Simulation summary

At the r²SCAN level, Zn$_4$Cu$_3$Pt in Pmma shows an imaginary part of the dielectric constant due to interband transitions at 0.5 eV of 119, an imaginary part of the dielectric constant due to interband transitions at 0.75 eV of 46, an imaginary part of the dielectric constant due to interband transitions at 1 eV of 25, an imaginary part of the dielectric constant due to interband transitions at 1.25 eV of 15, an imaginary part of the dielectric constant due to interband transitions at 1.5 eV of 11 and an imaginary part of the dielectric constant due to interband transitions at 2 eV of 7.5.
At the r²SCAN level, Al$_2$PtIrNi$_2$Mn$_2$ in P$\bar{4}$m2 shows an imaginary part of the dielectric constant due to interband transitions at 3 eV of 9.7 and an imaginary part of the dielectric constant due to interband transitions at 5 eV of 8.0.
At the r²SCAN level, Zn$_3$Nd in Pnma shows an imaginary part of the dielectric constant due to interband transitions at 0.5 eV of 53, an imaginary part of the dielectric constant due to interband transitions at 0.75 eV of 48, an imaginary part of the dielectric constant due to interband transitions at 1 eV of 44, an imaginary part of the dielectric constant due to interband transitions at 1.25 eV of 33, an imaginary part of the dielectric constant due to interband transitions at 1.5 eV of 25 and an imaginary part of the dielectric constant due to interband transitions at 2 eV of 22.
According to r²SCAN, GaZn$_3$Ir$_2$Ba$_2$ in Cm has an imaginary part of the dielectric constant due to interband transitions at 0.5 eV of 52, an imaginary part of the dielectric constant due to interband transitions at 0.75 eV of 32, an imaginary part of the dielectric constant due to interband transitions at 1 eV of 27, an imaginary part of the dielectric constant due to interband transitions at 1.25 eV of 23, an imaginary part of the dielectric constant due to interband transitions at 1.5 eV of 23 and an imaginary part of the dielectric constant due to interband transitions at 2 eV of 15.
At the r²SCAN level, NbSiSb in P4/nmm shows an imaginary part of the dielectric constant due to interband transitions at 3 eV of 26 and an imaginary part of the dielectric constant due to interband transitions at 5 eV of 20.
At the r²SCAN level, Zn$_2$Pt$_2$ZrSr in P$\bar{3}$m1 shows an imaginary part of the dielectric constant due to interband transitions at 0.5 eV of 122, an imaginary part of the dielectric constant due to interband transitions at 0.75 eV of 44, an imaginary part of the dielectric constant due to interband transitions at 1 eV of 19, an imaginary part of the dielectric constant due to interband transitions at 1.25 eV of 11, an imaginary part of the dielectric constant due to interband transitions at 1.5 eV of 9.8 and an imaginary part of the dielectric constant due to interband transitions at 2 eV of 12.
According to r²SCAN, Zn$_3$Ho in Pnma has an imaginary part of the dielectric constant due to interband transitions at 0.5 eV of 62, an imaginary part of the dielectric constant due to interband transitions at 0.75 eV of 42, an imaginary part of the dielectric constant due to interband transitions at 1 eV of 41, an imaginary part of the dielectric constant due to interband transitions at 1.25 eV of 31, an imaginary part of the dielectric constant due to interband transitions at 1.5 eV of 30 and an imaginary part of the dielectric constant due to interband transitions at 2 eV of 20.
According to r²SCAN, AlIr$_2$Sr$_2$ in Immm has an imaginary part of the dielectric constant due to interband transitions at 3 eV of 11 and an imaginary part of the dielectric constant due to interband transitions at 5 eV of 4.8.
At the r²SCAN level, Ca2Rh2InSn3 in Cm shows an imaginary part of the dielectric constant due to interband transitions at 3 eV of 11 and an imaginary part of the dielectric constant due to interband transitions at 5 eV of 7.8.
At the r²SCAN level, Sn$_2$PdNiLa in P4/nmm shows an imaginary part of the dielectric constant due to interband transitions at 0.5 eV of 57, an imaginary part of the dielectric constant due to interband transitions at 0.75 eV of 31, an imaginary part of the dielectric constant due to interband transitions at 1 eV of 23, an imaginary part of the dielectric constant due to interband transitions at 1.25 eV of 17, an imaginary part of the dielectric constant due to interband transitions at 1.5 eV of 19 and an imaginary part of the dielectric constant due to interband transitions at 2 eV of 11.
At the r²SCAN level, NbTa$_2$Zr in P4/mmm shows an imaginary part of the dielectric constant due to interband transitions at 3 eV of 15 and an imaginary part of the dielectric constant due to interband transitions at 5 eV of 21.
According to r²SCAN, Mn3Co in Cmcm has an imaginary part of the dielectric constant due to interband transitions at 3 eV of 20 and an imaginary part of the dielectric constant due to interband transitions at 5 eV of 7.4.
At the r²SCAN level, Nb5Se4 in I4/m shows an imaginary part of the dielectric constant due to interband transitions at 0.5 eV of 74, an imaginary part of the dielectric constant due to interband transitions at 0.75 eV of 51, an imaginary part of the dielectric constant due to interband transitions at 1 eV of 36, an imaginary part of the dielectric constant due to interband transitions at 1.25 eV of 22, an imaginary part of the dielectric constant due to interband transitions at 1.5 eV of 19 and an imaginary part of the dielectric constant due to interband transitions at 2 eV of 18.
At the r2SCAN+rVV10 level, YTe$_2$ in P4/nmm shows an imaginary part of the dielectric constant due to interband transitions at 0.5 eV of 4.3, an imaginary part of the dielectric constant due to interband transitions at 0.75 eV of 1.4, an imaginary part of the dielectric constant due to interband transitions at 1 eV of 1.1, an imaginary part of the dielectric constant due to interband transitions at 1.25 eV of 1.9, an imaginary part of the dielectric constant due to interband transitions at 1.5 eV of 3.0 and an imaginary part of the dielectric constant due to interband transitions at 2 eV of 3.8.
At the r²SCAN level, InNi$_2$Tb$_2$ in Cmmm shows an imaginary part of the dielectric constant due to interband transitions at 3 eV of 12 and an imaginary part of the dielectric constant due to interband transitions at 5 eV of 7.0.
According to r²SCAN, Pt$_2$Ti$_2$Sr in I4/mmm has an imaginary part of the dielectric constant due to interband transitions at 0.5 eV of 56, an imaginary part of the dielectric constant due to interband transitions at 0.75 eV of 31, an imaginary part of the dielectric constant due to interband transitions at 1 eV of 22, an imaginary part of the dielectric constant due to interband transitions at 1.25 eV of 21, an imaginary part of the dielectric constant due to interband transitions at 1.5 eV of 15 and an imaginary part of the dielectric constant due to interband transitions at 2 eV of 17.
According to r²SCAN, NbVW in P4/nmm has an imaginary part of the dielectric constant due to interband transitions at 0.5 eV of 106, an imaginary part of the dielectric constant due to interband transitions at 0.75 eV of 72, an imaginary part of the dielectric constant due to interband transitions at 1 eV of 35, an imaginary part of the dielectric constant due to interband transitions at 1.25 eV of 28, an imaginary part of the dielectric constant due to interband transitions at 1.5 eV of 27 and an imaginary part of the dielectric constant due to interband transitions at 2 eV of 28.
At the r²SCAN level, Sc$_3$CSe$_2$ in Immm shows an imaginary part of the dielectric constant due to interband transitions at 0.5 eV of 9.1, an imaginary part of the dielectric constant due to interband transitions at 0.75 eV of 1.1, an imaginary part of the dielectric constant due to interband transitions at 1 eV of 0.22, an imaginary part of the dielectric constant due to interband transitions at 1.25 eV of 0.22, an imaginary part of the dielectric constant due to interband transitions at 1.5 eV of 0.39 and an imaginary part of the dielectric constant due to interband transitions at 2 eV of 4.8.
According to r²SCAN, IrGa in P213 has an imaginary part of the dielectric constant due to interband transitions at 0.5 eV of 34, an imaginary part of the dielectric constant due to interband transitions at 0.75 eV of 27, an imaginary part of the dielectric constant due to interband transitions at 1 eV of 16, an imaginary part of the dielectric constant due to interband transitions at 1.25 eV of 16, an imaginary part of the dielectric constant due to interband transitions at 1.5 eV of 24 and an imaginary part of the dielectric constant due to interband transitions at 2 eV of 20.
According to r²SCAN, Cr$_4$TaHf in F$\bar{4}$3m has an imaginary part of the dielectric constant due to interband transitions at 3 eV of 20 and an imaginary part of the dielectric constant due to interband transitions at 5 eV of 7.8.
According to r²SCAN, Sc3MgC in Pm-3m has an imaginary part of the dielectric constant due to interband transitions at 3 eV of 14 and an imaginary part of the dielectric constant due to interband transitions at 5 eV of 7.2.
According to r²SCAN, InSc$_4$SiC$_2$ in P$\bar{6}$m2 has an imaginary part of the dielectric constant due to interband transitions at 0.5 eV of 9.5, an imaginary part of the dielectric constant due to interband transitions at 0.75 eV of 9.9, an imaginary part of the dielectric constant due to interband transitions at 1 eV of 16, an imaginary part of the dielectric constant due to interband transitions at 1.25 eV of 18, an imaginary part of the dielectric constant due to interband transitions at 1.5 eV of 24 and an imaginary part of the dielectric constant due to interband transitions at 2 eV of 13.
At the r²SCAN level, Al$_2$Zn$_3$Sr$_3$ in Cmcm shows an imaginary part of the dielectric constant due to interband transitions at 0.5 eV of 65, an imaginary part of the dielectric constant due to interband transitions at 0.75 eV of 37, an imaginary part of the dielectric constant due to interband transitions at 1 eV of 29, an imaginary part of the dielectric constant due to interband transitions at 1.25 eV of 27, an imaginary part of the dielectric constant due to interband transitions at 1.5 eV of 22 and an imaginary part of the dielectric constant due to interband transitions at 2 eV of 17.
At the r²SCAN level, GaTa$_4$C$_2$As in P$\bar{6}$m2 shows an imaginary part of the dielectric constant due to interband transitions at 0.5 eV of 56, an imaginary part of the dielectric constant due to interband transitions at 0.75 eV of 51, an imaginary part of the dielectric constant due to interband transitions at 1 eV of 33, an imaginary part of the dielectric constant due to interband transitions at 1.25 eV of 28, an imaginary part of the dielectric constant due to interband transitions at 1.5 eV of 20 and an imaginary part of the dielectric constant due to interband transitions at 2 eV of 20.
According to r²SCAN, Sc4NiPd2Zn in R-3m has an imaginary part of the dielectric constant due to interband transitions at 3 eV of 7.5 and an imaginary part of the dielectric constant due to interband transitions at 5 eV of 9.1.
According to r²SCAN, ordered Mg$_{0.5}$Zn$_{1.5}$Al in C2/c has an imaginary part of the dielectric constant due to interband transitions at 0.5 eV of 215, an imaginary part of the dielectric constant due to interband transitions at 0.75 eV of 77, an imaginary part of the dielectric constant due to interband transitions at 1 eV of 40, an imaginary part of the dielectric constant due to interband transitions at 1.25 eV of 25, an imaginary part of the dielectric constant due to interband transitions at 1.5 eV of 20 and an imaginary part of the dielectric constant due to interband transitions at 2 eV of 22.
At the r²SCAN level, GaMn$_3$Cr$_2$ in P4/mmm shows an imaginary part of the dielectric constant due to interband transitions at 3 eV of 16 and an imaginary part of the dielectric constant due to interband transitions at 5 eV of 10.
At the r²SCAN level, GaFe$_3$C in R$\bar{3}$m shows an imaginary part of the dielectric constant due to interband transitions at 3 eV of 12 and an imaginary part of the dielectric constant due to interband transitions at 5 eV of 11.
According to r²SCAN, MgZrPdCu in F-43m has an imaginary part of the dielectric constant due to interband transitions at 3 eV of 9.1 and an imaginary part of the dielectric constant due to interband transitions at 5 eV of 9.8.
At the r²SCAN level, Ir5Ga in Cmmm shows an imaginary part of the dielectric constant due to interband transitions at 0.5 eV of 94, an imaginary part of the dielectric constant due to interband transitions at 0.75 eV of 74, an imaginary part of the dielectric constant due to interband transitions at 1 eV of 70, an imaginary part of the dielectric constant due to interband transitions at 1.25 eV of 62, an imaginary part of the dielectric constant due to interband transitions at 1.5 eV of 52 and an imaginary part of the dielectric constant due to interband transitions at 2 eV of 40.
According to r²SCAN, Al$_4$Pd$_2$YBa in Amm2 has an imaginary part of the dielectric constant due to interband transitions at 3 eV of 11 and an imaginary part of the dielectric constant due to interband transitions at 5 eV of 6.0.
According to r²SCAN, Pt$_6$Pd$_2$LaCaB$_2$ in P6/mmm has an imaginary part of the dielectric constant due to interband transitions at 0.5 eV of 87, an imaginary part of the dielectric constant due to interband transitions at 0.75 eV of 45, an imaginary part of the dielectric constant due to interband transitions at 1 eV of 37, an imaginary part of the dielectric constant due to interband transitions at 1.25 eV of 39, an imaginary part of the dielectric constant due to interband transitions at 1.5 eV of 19 and an imaginary part of the dielectric constant due to interband transitions at 2 eV of 20.